Simulation summary

Q: What does r²SCAN+rVV10 give for Ba8IrAu2 (space group C2/m)?
A: The volume of the unit cell is 1090 Å³, the number of atoms in the cell is 22 and the volume per atom is 49.54 Å³.

Q: What does r²SCAN+U give for triclinic nickel(II) metavanadate?
A: The cell volume V is 293.2 Å³ and the number of atoms in the cell is 27.

Task: estimate the r2SCAN meta-GGA result for monoclinic PtMgLa (space group P21/m, monoclinic).
Answer: cell volume V (Z = 6) 421.6 Å³ and volume per atom 23.42 Å³

Q: What does r²SCAN+rVV10 give for monoclinic zirconium trisulphide (space group P21/m, monoclinic)?
A: The unit-cell volume is 167.3 Å³ and the number of formula units Z is 2.

Q: What does PET-OMat-S (machine-learned potential) give for tetragonal AlInSc2N4 (space group P4mm, tetragonal)?
A: The unit-cell volume (8 atoms) is 90.31 Å³.

Q: What does r2SCAN meta-GGA give for hexagonal Co5YSi3 (space group P63/m, hexagonal)?
A: The cell volume (54 atoms) is 677.2 Å³.

Q: What does optB88-vdW give for trigonal V2TaSiC4 (space group P3m1, trigonal)?
A: The volume of the conventional unit cell (8 atoms) is 95.29 Å³.

Task: estimate the DFT (PBEsol) result for orthorhombic PdTiSi2 (space group Pmc21, orthorhombic).
Answer: unit-cell volume 115.7 Å³ and number of formula units Z 2

Task: estimate the optPBE-vdW result for monoclinic MnCrSe4 (space group P2/m, monoclinic).
Answer: unit cell volume 127.4 Å³, number of formula units Z 1 and volume per atom 21.23 Å³

Task: estimate the DFT (PBEsol) result for monoclinic SnSiO4 (space group P21, monoclinic).
Answer: unit cell volume 215.7 Å³ and number of formula units Z 2

Task: estimate the MACE-MPA-0 (machine-learned potential) result for Cu2CdSiS2TeSe (space group P1).
Answer: volume of the conventional unit cell (Z = 1) 181.7 Å³ and volume per atom 22.72 Å³

Task: estimate the r2SCAN meta-GGA result for rhombohedral AuAg (space group R-3m, rhombohedral).
Answer: volume of the unit cell (hexagonal axes, 6 atoms) 104.3 Å³

Task: estimate the PET-OMat-S (machine-learned potential) result for monoclinic NiCo3Ti4Si4 (space group Pm, monoclinic).
Answer: cell volume V 156.9 Å³ and number of atoms in the cell 12

Task: estimate the optB86b-vdW result for monoclinic IrTeBr (space group C2/m, monoclinic).
Answer: conventional cell volume 301.7 Å³ and number of atoms in the cell 12

Q: What does r2SCAN meta-GGA give for PdAuCu3 (space group C2/c)?
A: The unit-cell volume (Z = 4) is 268.2 Å³.

Task: estimate the PET-OMAD-S (machine-learned potential) result for tetragonal SnCd3Se4 (space group P4/mmm, tetragonal).
Answer: volume of the unit cell 186.0 Å³ and number of formula units Z 1